Calculated properties

## Ni6RhPt [P4/mmm]
r2SCAN + spin-orbit coupling results
platinum orbital moment m_orb for S ∥ a: 0.112 μ_B

## AsMnS [P21/c]
DFT (r2SCAN) results
partial DOS of Mn 3d states at EF per eV and Mn atom: 0.28
partial DOS of As 4s states at EF per eV and As atom: 0.012
partial DOS of As 4p states at EF per eV and As atom: 0.46
partial DOS of S 3p states at EF per eV and S atom: 0.12